{"formula": "Li2Ca3AgSb3", "sg": "Amm2, No. 38", "xc": "r2SCAN", "net moment [μB/formula unit]": 0.00}
{"formula": "CsLi2TlI4", "sg": "P-4m2, No. 115", "xc": "r2SCAN", "net moment [μB/formula unit]": 0.00}
{"formula": "Sr2CoTl2O6", "sg": "Cmce, No. 64", "xc": "PBE+U", "remark": "another spin order may be lower", "net moment [μB/formula unit]": 2.49}
{"formula": "Cs3Hg2Cl7", "sg": "Amm2, No. 38", "xc": "HSE06", "net moment [μB/formula unit]": 0.00}
{"formula": "ScNiAsH", "sg": "P4/nmm", "xc": "r2SCAN", "net moment [μB/formula unit]": 0.00}
{"formula": "MgAl2Te4", "sg": "I-4, No. 82", "xc": "HSE06", "net moment [μB/formula unit]": 0.00}
{"formula": "monoclinic Gd2O3", "xc": "r2SCAN+rVV10", "net moment [μB/formula unit]": 0.00}
{"formula": "Tl2BiInO4", "sg": "C2/c, No. 15", "xc": "r2SCAN", "net moment [μB/formula unit]": 0.00}
{"formula": "Hf2ZrMoSe8", "sg": "C2/m, No. 12", "xc": "rev-vdW-DF2", "remark": "another spin order may be lower", "net moment [μB/formula unit]": 0.56}
{"formula": "V2HfMoO8", "sg": "Cmm2", "xc": "v2-sregTM", "remark": "another spin order may be lower", "net moment [μB/formula unit]": 2.11}
{"formula": "Cs12Ag5BiCuV5Te20Se4", "sg": "F222, No. 22", "xc": "r2SCAN+rVV10", "net moment [μB/formula unit]": 0.00}
{"formula": "Na2FeTiO4", "sg": "P2/m", "xc": "r2SCAN", "remark": "the magnetic order is undecided", "net moment [μB/formula unit]": 0.00}
{"formula": "Zr7VNi8As8", "sg": "Pm, No. 6", "xc": "r2SCAN", "net moment [μB/formula unit]": 0.00}
{"formula": "Na4BiVO6", "sg": "C2/c, No. 15", "xc": "r2SCAN", "net moment [μB/formula unit]": 0.00}
{"formula": "CsMn3Br6", "sg": "I4/mmm", "xc": "r2SCAN+U+rVV10", "net moment [μB/formula unit]": 0.00}
{"formula": "3R-AgNiO2", "sg": "R-3m, No. 166", "xc": "EV93", "net moment [μB/formula unit]": 1.00}
{"formula": "Mn8H5", "sg": "P-3m1, No. 164", "xc": "r2SCAN", "net moment [μB/formula unit]": 0.00}
{"formula": "Mg2FeF6", "sg": "Fm-3m, No. 225", "xc": "r2SCAN", "remark": "another spin order may be lower", "net moment [μB/formula unit]": 4.40}
{"formula": "VO(OH)", "sg": "Pnma", "xc": "r2SCAN+rVV10", "remark": "the magnetic order is undecided", "net moment [μB/formula unit]": 2.0}
{"formula": "V2InO6", "sg": "C2/m, No. 12", "xc": "HSE06", "remark": "other calculations of this phase find no net moment", "net moment [μB/formula unit]": 1.00}
{"formula": "ScTeSe", "sg": "P-1, No. 2", "xc": "r2SCAN", "net moment [μB/formula unit]": 0.00}
{"formula": "W3Mn", "sg": "Fm-3m", "xc": "PBEsol", "net moment [μB/formula unit]": 0.67}
{"formula": "NbRuCoAl", "sg": "F-43m, No. 216", "xc": "LAK", "remark": "other calculations of this phase find no net moment", "net moment [μB/formula unit]": 1.0}
{"formula": "Ba2(PO4)I", "sg": "P21/c, No. 14", "xc": "BEEF-vdW", "net moment [μB/formula unit]": 0.00}